DFT results

formula	space group	functional	remark	result
InSbS	Cm	SevenNet-l3i5+D3(BJ) (machine-learned potential)	-	conventional cell volume (12 atoms) 323.7 Å³; volume per atom 26.98 Å³
BaSrZr2O6	P4/mmm	GGA-PBE	-	conventional cell volume 147.6 Å³; number of formula units Z 1; volume per atom 14.76 Å³
VMo7PdAu3	C2/m	r²SCAN	-	conventional cell volume 1519 Å³; number of formula units Z 8; volume per atom 15.82 Å³
Mn3HgSe2Te2	P3m1	GGA-PBEsol	not the ground state	conventional cell volume 226.0 Å³; number of atoms in the cell 8; volume per atom 28.25 Å³
LiAlTe2O8	C2/m	MS-PBEl	-	conventional cell volume (24 atoms) 331.7 Å³
V4MoPt5	P4/mmm	r²SCAN	-	conventional cell volume 144.3 Å³; number of formula units Z 1; volume per atom 14.43 Å³
InGaSeTe	Cm	GGA-PBEsol	-	conventional cell volume 591.0 Å³; number of formula units Z 6
LiBeP	P63mc	r²SCAN	-	conventional cell volume 72.00 Å³; number of atoms in the cell 6